DFT results

## FeBa12Si3S20 in Pm, (012) surface, top layer Ba, then Ba and S
r2SCAN+rVV10 results
work function: 4.2 eV